DFT results

crystal	symmetry	functional	mean atomic volume [A^3/atom]
Mo5As4	#87	r2SCAN+rVV10	16.8